Simulation summary

Crystal & Symmetry & Theory & Result \\
\hline
SiSn & #164 & GFN1-xTB (tight binding) & cell volume V 105.6 Å³; number of formula units Z 2 \\
NaAg2FeO3 & P42/mnm & PBE+U & cell volume V 406.8 Å³; number of atoms in the cell 28; volume per atom 14.53 Å³ \\
DyCuPb & #186 & HSE06 & cell volume V (Z = 2) 135.4 Å³; volume per atom 22.57 Å³ \\
HoCu3CrTi3O12 & P2/c & r²SCAN+U & cell volume V 401.2 Å³; number of atoms in the cell 40; volume per atom 10.03 Å³ \\